DFT results

At the r²SCAN+rVV10 level, thallium tin sulfide (Tl4Sn5S12) (space group P-1) shows a ΔE(VB1–VB2) of 0.06 eV. At the r2SCAN level, ytterbium nickel silicide (YbNi5Si3) (space group Pnma) shows an occupation n_5d per Yb atom of 2.4, a centroid of the occupied Yb 5d PDOS (E_F = 0) of -4.08 eV, an occupation n_4f per Yb atom of 13.6, a centroid of the occupied Yb 4f PDOS (E_F = 0) of -0.73 eV, an occupation n_3d per Ni atom of 8.9 and a centroid of the occupied Ni 3d PDOS (E_F = 0) of -2.38 eV. At the r²SCAN+rVV10 level, the (001) face of cesium gold bromide (Cs3Au2Br11) (space group P2_1/c) (Br termination above Br and AuBr, from the bulk band edges) shows a VBM depth below vacuum of 6.67 eV. According to r2SCAN, Cu at infinite dilution in chromium cobalt boride (CrCoB) (space group Pnma) has an enthalpy of solution of Cu of 0.69 eV, a heat of solution of copper at its solubility limit of 0.69 eV, a ΔV per Cu atom of 2.1 Å3 and a heat of solution at saturation minus that from the element of 0.00 eV. According to r2SCAN, Li2W2O7 (space group P-1) has an electron Fröhlich coupling constant of 5.87, a hole polaron coupling constant (Froehlich alpha) of 7.19 and a mean LO phonon frequency ω_LO of 74 meV. According to r2SCAN, intermetallic Ca2PdPt (space group Fm-3m) has a L* (CIELAB colour) of 86, an a* (CIELAB colour) of 0.00, a CIELAB b* of 11 and a CIE 1976 a,b chroma of 11. According to r²SCAN+U, KCuFe(PO4)2 (space group P21/c) has an electron m* (∥ b) of 15 m0. According to r2SCAN, ordered Sn0.5Ge0.5O2 (space group I4_1md) (temperature: 600 K) has a phonon thermal conductivity in the a direction inside one 100 nm grain of 5.0 W/m-K, a grain-interior phonon thermal conductivity parallel to b at 100 nm grain size of 5.0 W/m-K and a grain-interior phonon thermal conductivity parallel to c at 100 nm grain size of 7.6 W/m-K. At the r2SCAN level, Ta3RuB7 (space group Cmcm) shows an occupation n_5d per Ta atom of 3.9, a centroid of the occupied Ta 5d PDOS (E_F = 0) of -4.53 eV, an occupation n_4d per Ru atom of 7.0, a centroid of the occupied Ru 4d PDOS (E_F = 0) of -4.39 eV, an occupation n_2p per B atom of 2.5 and a centroid of the occupied B 2p PDOS (E_F = 0) of -6.47 eV. At the r2SCAN level, thallium lead plutonium oxide (Tl4PbPu3O12) (space group Im-3m) shows a distance to the convex hull of 92 meV per atom, a cohesive energy (E_coh) of 4.74 eV per atom, a crystal density of 9.83 g/cm^3 and a formation enthalpy with spin-orbit coupling of -2.001 eV per atom. At the PET-OMat-S+D3(BJ) (machine-learned potential) level, barium indium nitride (Ba3InN3) (space group P6_3/m) (remark: without LO-TO splitting) shows an ω_max(Γ) of 507 1/cm. According to r2SCAN, ruthenium iridium oxide (RuIr3O8) (space group Immm) has an average linear CTE at 1000 K of 5.7 ×10⁻⁶ K⁻¹ and an average linear CTE at 1300 K of 5.9 ×10⁻⁶ K⁻¹. At the r2SCAN level, barium gallium germanide (Ba3Ga2Ge2) (space group Immm) shows a nearest-neighbour spacing d(Ga–Ga) of 2.47 Å, a Ga–Ge nearest-neighbor distance of 2.59 Å, a Ba–Ga nearest-neighbor distance of 3.48 Å and a Ba–Ge nearest-neighbor distance of 3.48 Å. According to r2SCAN, L12 CrPt3 (space group Pm-3m) has an electronic DOS in a window of about ±0.2 eV centered on the Fermi energy of 1.247 states/eV per atom, a Fermi-surface average of v_F of 3.106 10⁵ m/s, a spin polarisation in the vicinity of the Fermi level of 50.64 % and a largest local spin magnetic moment μ_spin of 3.183 Bohr magnetons. Experiment gives it an ordered moment of 2.22 μB (for Cr, 300 K, ordered alloy). According to r2SCAN, intermetallic V8Mo3 (space group C2/m) has a calculated band-gap energy of 0.00 eV. At the r²SCAN with spin–orbit coupling level, strontium gallium telluride (SrGa2Te4) (space group I422) (remark: The undoped crystal's own electrons and holes change the coefficient by 10 μV/K or more up to 10¹⁸ per cm³ at 600 K and up to 10¹⁹ at 900 K, and the second set's often at heavier doping and lower temperature too. Those values, of which some even have their sign reversed, hang on the gap, and on giving electrons and holes the same relaxation time. r2SCAN usually makes a gap too narrow. HSE06 gives these bands a gap of 0.71 eV) shows an undoped Seebeck coefficient at room temperature in the density-of-states scattering model of -592 uV/K, an undoped Seebeck coefficient at 600 K in the density-of-states scattering model of -357 uV/K and an undoped Seebeck coefficient at 900 K in the density-of-states scattering model of -262 uV/K.